First-principles data

ordered Sc<sub>0.5</sub>Al<sub>0.5</sub>N (P4/mmm), -1.5% axial strain in the [110] direction; PBEsol; V/N 9.8 Å^3/atom